{"compound": "MgCdTe2", "space_group": "I-42d", "system": "Sb_{Te} defect", "method": "r2SCAN+rVV10, against HSE06's band edges", "defect's donor level, below the conduction-band bottom [eV]": 2.17, "dopant acceptor level above the valence-band top [eV]": 0.81, "defect's deepest level, from the nearer band edge [eV]": 0.81}
{"compound": "CaPbMgTe3", "space_group": "P3m1", "system": "H_{i} defect", "method": "r2SCAN+rVV10, against HSE06's band edges", "defect's donor level, below the conduction-band bottom [eV]": 1.03, "defect's acceptor level, above the valence-band top [eV]": 0.56, "defect's deepest level, from the nearer band edge [eV]": 0.56, "formation energy of interstitial H⁺ at the valence-band top [eV]": 1.40}
{"compound": "AgMg2AlTe4", "space_group": "I-42m", "system": "Zn_{i} defect", "method": "r2SCAN+rVV10, against HSE06's band edges", "defect's donor level, below the conduction-band bottom [eV]": 1.45, "defect's deepest level, from the nearer band edge [eV]": 1.22}
{"compound": "Y3BiO6", "space_group": "R-3", "system": "interstitial Li", "method": "r2SCAN, against HSE06's band edges", "defect's donor level, below the conduction-band bottom [eV]": 1.71, "defect's acceptor level, above the valence-band top [eV]": 2.13, "defect's deepest level, from the nearer band edge [eV]": 1.71}
{"compound": "wolframite-type ScTaO4", "system": "Cr_{Sc} defect", "method": "r2SCAN, against HSE06's band edges", "defect's donor level, below the conduction-band bottom [eV]": 4.06, "defect's acceptor level, above the valence-band top [eV]": 4.66, "defect's deepest level, from the nearer band edge [eV]": 1.74, "peak of the defect's emission [eV]": 3.21, "defect's classical barrier to capture [eV]": 3.06}
{"compound": "MgP2", "space_group": "Pna21", "system": "W_{P} defect", "method": "r2SCAN, against HSE06's band edges", "defect's donor level, below the conduction-band bottom [eV]": 1.22, "defect's acceptor level, above the valence-band top [eV]": 1.37, "defect's deepest level, from the nearer band edge [eV]": 0.82}